DFT results

InN₆Sc₅ [P4/mmm, No. 123], biaxial ε_∥ = -3%, (001) plane by PET-MAD-S 1.6 (machine-learned potential) => V/N 11.0 A^3/atom